Calculations on the (20-1) surface of ReOF4 in C2/c (ending in F over OF) with r2SCAN+rVV10 yield a surface energy per unit area of 0.14 J m⁻². Calculations on C12Cl8N4S2 in C2/m with r2SCAN+D3(BJ) yield a mean atomic volume of 16.7 Å³ per atom. Calculations on Ge2Sb2Te5(0001) on top of Si(111) with r2SCAN+rVV10 yield a minimum atom–atom distance between film and substrate of 2.65 Å. Calculations on a hafnium substitutional on tin in IrSn in P-3m1, no. 164 (sublattice concentration 1/18) with DFT-PBEsol yield a mean density of states in a window of roughly ±0.4 eV centred on E_F of 0.445 states/eV per atom. With DFT-PBEsol, we obtain for a neutral Al vacancy in Ti2Cu3Al in P63/mmc (36-atom cell, from the pure elements) an E_form of 2.97 eV. Calculations on CaMgS2 in R-3m, no. 166 with Boltzmann equation in r2SCAN yield a max/min LTC anisotropy at 300 K (DFT-r2SCAN + BTE) of 1.18, a smallest principal value of the lattice thermal conductivity tensor at 300 K from the Boltzmann transport equation with r²SCAN of 8.94 W/m·K, an average frequency-normalised phonon broadening at 300 K at the r2SCAN level of 1.3 % and a directionally averaged lattice thermal conductivity κ_L at 300 K from the r2SCAN phonon BTE of 9.48 W/m·K. With DFT (r2SCAN), we obtain for Au migration by the interstitial mechanism in SnO2 in P42/mnm (rutile, charge +3) a migration barrier E_m in the [0 0 1] direction of 0.85 eV and an upper bound on the 3D migration barrier of 1.38 eV. With r2SCAN+rVV10, we obtain for RbMgSbS3 in P21/m an energy above hull (E_hull) of 84 meV per atom, an E_coh of 3.51 eV atom⁻¹, a density ρ of 3.09 g cm⁻³ and a formation energy with SOC of -1.060 eV atom⁻¹. With DFT (r2SCAN), we obtain for Hf2IrCu in P4/mmm, no. 123 an EFG V_zz (Cu) of -2.60 ×10²¹ V/m² and a Cu quadrupolar asymmetry parameter η_Q of 0.00. Calculations on CuNb2O6 (copper niobate) in Pbcn, no. 60 (300 K) with DFT (r2SCAN) yield a single-grain lattice thermal conductivity κ_l (a axis, 100 nm grain) of 2.8 W/m·K, an intragranular κ_lat along the b axis (grain size 100 nm) of 4.2 W/m·K and an intragrain lattice thermal conductivity along c for a grain size of 100 nm of 4.0 W/m·K. Calculations on cubic lithium zinc antimonide with r2SCAN + SOC (remark: The undoped crystal's own electrons and holes change the coefficient by 10 μV/K or more up to 10¹⁸ per cm³ at 900 K, and the second set's often at heavier doping and lower temperature too. Those values hang on the gap, and on giving electrons and holes the same relaxation time. r2SCAN usually makes a gap too narrow. HSE06 gives these bands a gap of 1.17 eV) yield an intrinsic carrier concentration at 600 K of 2.9e+15 cm^-3 and an intrinsic carrier concentration at 900 K of 1.7e+17 cm^-3. With PBEsol + SOC, we obtain for Y2RhIrAl in Imm2 an EPC constant λ of 0.44, a partial λ of the lowest three phonon branches relative to λ_tot of 29 %, a critical temperature for superconductivity of 0.47 K, an anisotropic T_c of 0.62 K, a McMillan T_c of 0.54 K and a Tc (Allen-Dynes) of 0.55 K.